Simulation summary

According to r2SCAN+rVV10 with HSE06 band edges, P4/nmm LaOF(100) on P2/c MgWO4(110) has a valence band offset (LaOF relative to MgWO4) of 1.07 eV and a conduction band offset (LaOF relative to MgWO4) of 2.65 eV.
At the r2SCAN+U level, IrSc2CoO8 [Cmmm] (at 600 K) shows a Λ_median of heat-carrying phonons of 12 nm, a median velocity of the phonons responsible for heat conduction of 3.5 km/s and a median relaxation time τ of the heat carriers of 3.3 ps.
According to PET-OMat-S (machine-learned potential), Al7Ag [Fmmm] has a volume per atom of 16.7 Å³/atom.
At the HSE06 with r2SCAN's spin-orbit shift level, an In2Se3-oct/PdS2 heterobilayer shows a computed Eg(PdS2) of 2.214 eV and a computed Eg(In2Se3-oct) of 1.504 eV.